Computed values

[r²SCAN+rVV10 with HSE06 band edges] HgCdTe2(001) [zincblende (100)]/CaHI(001) junction: valence band lineup (film measured from the substrate) = 1.71 eV, conduction band lineup (film measured from the substrate) = -1.77 eV
[r²SCAN+rVV10 with HSE06 band edges] Bi2Se3(0001)/rhombohedral MoS2(0001) junction: valence band lineup (film measured from the substrate) = -0.15 eV
[r²SCAN+rVV10 with HSE06 band edges] BaTe2(112)/ZnSe(110) junction: valence band lineup (film measured from the substrate) = 1.17 eV, conduction band lineup (film measured from the substrate) = -0.10 eV
[r²SCAN+rVV10 with HSE06 band edges] Pnma GeS(100) on Cmc21 Mg2PN3(100): valence band lineup (film measured from the substrate) = 0.93 eV, conduction band lineup (film measured from the substrate) = -2.53 eV
[r²SCAN+rVV10 with HSE06 band edges] ZrSiO4(100)/Pd3P2S8(0001) junction: valence band lineup (film measured from the substrate) = -0.885 eV, conduction band lineup (film measured from the substrate) = 3.08 eV
[r²SCAN+rVV10 with HSE06 band edges] InN(10-10)/trigonal La2O3(0001) junction: valence band lineup (film measured from the substrate) = 1.30 eV, conduction band lineup (film measured from the substrate) = -3.29 eV
[r²SCAN+rVV10 with HSE06 band edges] R-3c GaF3(10-11) on R-3c Ga2O3(10-11), fit 3: valence band lineup (film measured from the substrate) = -2.73 eV, conduction band lineup (film measured from the substrate) = 0.396 eV
[r²SCAN+rVV10 with HSE06 band edges] c-BN(100)/PdSe2(001) junction: valence band lineup (film measured from the substrate) = -0.897 eV
[r²SCAN+rVV10 with HSE06 band edges] RbF(100)/PbTi3O7(001) junction: valence band lineup (film measured from the substrate) = -2.44 eV, conduction band lineup (film measured from the substrate) = 2.01 eV
[r²SCAN+rVV10 with HSE06 band edges] Pnnm PtO2(100) on Cmcm YBO3(100), fit 2: valence band lineup (film measured from the substrate) = 1.09 eV, conduction band lineup (film measured from the substrate) = -3.92 eV
[r²SCAN+rVV10 with HSE06 band edges] InGaAs2(112) [zincblende (110)]/Bi2O2Se(103) junction: valence band lineup (film measured from the substrate) = 0.755 eV
[r²SCAN+rVV10 with HSE06 band edges] KCl(100)/K2UO4(001) junction: valence band lineup (film measured from the substrate) = -1.41 eV, conduction band lineup (film measured from the substrate) = 1.90 eV
[r²SCAN+rVV10 with HSE06 band edges] RhF3(10-14)/AlF3(10-14) junction: valence band lineup (film measured from the substrate) = 2.95 eV, conduction band lineup (film measured from the substrate) = -4.59 eV
[r²SCAN+rVV10 with HSE06 band edges] KI(110)/Cs2PtCl6(110) junction, fit 2: valence band lineup (film measured from the substrate) = 1.97 eV, conduction band lineup (film measured from the substrate) = 3.52 eV
[r²SCAN+rVV10 with HSE06 band edges] Al4C3(0001)/CaIn2P2(0001) junction: valence band lineup (film measured from the substrate) = -1.78 eV, conduction band lineup (film measured from the substrate) = -0.783 eV
[r²SCAN+rVV10 with HSE06 band edges] NaBr(100)/Xe(100) junction: valence band lineup (film measured from the substrate) = 1.42 eV, conduction band lineup (film measured from the substrate) = -0.210 eV
[r²SCAN+rVV10 with HSE06 band edges] I4/m XeIF7(110) on Ia-3 Lu2O3(100), fit 2: valence band lineup (film measured from the substrate) = -0.429 eV, conduction band lineup (film measured from the substrate) = -1.45 eV
[r²SCAN+rVV10 with HSE06 band edges] Cu2ZnSnSe4(100)/RuP2(101) junction: valence band lineup (film measured from the substrate) = -0.108 eV, conduction band lineup (film measured from the substrate) = -0.390 eV
[r²SCAN+rVV10 with HSE06 band edges] Sr2Ge(010)/KNdTe2(0001) junction (remark: 4f levels left out): valence band lineup (film measured from the substrate) = 1.33 eV, conduction band lineup (film measured from the substrate) = 0.52 eV
[r²SCAN+rVV10 with HSE06 band edges] SnO(001)/Sb2AsS2(20-1) junction: valence band lineup (film measured from the substrate) = -0.04 eV, conduction band lineup (film measured from the substrate) = -0.41 eV
[r²SCAN+rVV10 with HSE06 band edges] CaSe(100)/SiSe2(010) junction: valence band lineup (film measured from the substrate) = 1.50 eV, conduction band lineup (film measured from the substrate) = 1.69 eV
[r²SCAN+rVV10 with HSE06 band edges] Ca4Sb2O(001)/Lu2O3(100) junction: valence band lineup (film measured from the substrate) = 3.87 eV, conduction band lineup (film measured from the substrate) = -0.49 eV
[r²SCAN+rVV10 with HSE06 band edges] Ta2O5(100)/PbTe(111) junction: valence band lineup (film measured from the substrate) = -4.15 eV
[r²SCAN+rVV10 with HSE06 band edges] cubic GaN(111)A/ScCl3(0001) junction: valence band lineup (film measured from the substrate) = 0.01 eV, conduction band lineup (film measured from the substrate) = -2.13 eV
[r²SCAN+rVV10 with HSE06 band edges] PbSe(110)/ZnGa2O4(110) junction, fit 2: valence band lineup (film measured from the substrate) = 3.62 eV, conduction band lineup (film measured from the substrate) = -0.492 eV
[r²SCAN+rVV10 with HSE06 band edges] 4H SiC(10-10) on P63mc GaN(10-10): valence band lineup (film measured from the substrate) = 0.47 eV, conduction band lineup (film measured from the substrate) = 0.41 eV
[r²SCAN+rVV10 with HSE06 band edges] I-42d CuGaTe2(110) on R-3m RbTbSe2(10-14) (remark: 4f levels left out): valence band lineup (film measured from the substrate) = 0.88 eV, conduction band lineup (film measured from the substrate) = -0.46 eV
[r²SCAN+rVV10 with dielectric-dependent hybrid r²SCAN band edges] I-42d AgInS2(110) on I-42d ZnGeAs2(110) (remark: not checked against measurements): valence band lineup (film measured from the substrate) = -1.11 eV, conduction band lineup (film measured from the substrate) = -0.33 eV
[r²SCAN+rVV10 with HSE06 band edges] InSe(0001) [P-6m2]/CdCl2(0001) junction, fit 2: valence band lineup (film measured from the substrate) = 3.25 eV, conduction band lineup (film measured from the substrate) = -0.510 eV
[r²SCAN+rVV10 with HSE06 band edges] PrSF(001)/SrS2(112) junction (remark: 4f levels left out): valence band lineup (film measured from the substrate) = -1.85 eV, conduction band lineup (film measured from the substrate) = -2.14 eV
[r²SCAN+rVV10 with HSE06 band edges] P41212 MgAs4(101) on I4/mmm Sr3Ti2O7(001): valence band lineup (film measured from the substrate) = 2.01 eV, conduction band lineup (film measured from the substrate) = -0.0372 eV
[r²SCAN+rVV10 with HSE06 band edges] RuSb2(010)/MoSe2(0001) junction: valence band lineup (film measured from the substrate) = -0.03 eV, conduction band lineup (film measured from the substrate) = -0.91 eV